First-principles data

VTaNb (I4mm) | PET-OMat-S (machine-learned potential) (remark: without LO-TO splitting) | highest zone-center phonon frequency 196 cm-1
AsSeCl (C2/m), 1 GPa | HSE06+D3(BJ) | theoretical band gap 1.4 eV
Ca(AsF6)(BF4) (Pnma) | r2SCAN shifted to the HSE06 gap | refractive index at long wavelengths 1.40 | electronic permittivity 1.96 | refractive index at 589 nm 1.41 | birefringence at long wavelengths 0.002 | birefringence at 589 nm 0.002 | Abbe number 120
K2SrNpF8 (Pmmm) | r2SCAN+U | magnetisation 0.17 T
DyCoGe (Pnma) | DFT-r2SCAN | shear modulus 65.7 GPa | Young's modulus 160 GPa | Poisson ratio 0.22 | density 9.22 g/cm³ | hydrostatic bulk modulus 93.7 GPa | universal anisotropy index 0.44
LaIrSi (P4/nmm) | r2SCAN shifted to the HSE06 gap | refractive index at 589 nm (across c) 3.42 | refractive index at 589 nm (along c) 2.64
MnRuRhAl (F-43m) | DFT-r2SCAN | largest spin moment within a sphere 3.53 μB
ZnSbO3Cl (R-3) | r2SCAN+rVV10 | formation energy -1.4 eV/atom
TiGeO4 (C2/m) | WC | theoretical band gap 2.8 eV
ordered Sn0.5Ge0.5 (Pmma) | DFT-PBEsol | volume 29 Å³/atom
Ta2NbCo9 (R-3m) | r2SCAN+DMFT at 600 K with a fixed double counting | magnetic ions' share of the states at the poorer edge of the gap by DMFT, taken as 0 if there is no gap or a wide band sets it 0.00 %
YZrTaN3 (P21/m) | DFT-r2SCAN | resistivity times mean free path along worst axis 41.7 ×10⁻¹⁶ Ω m²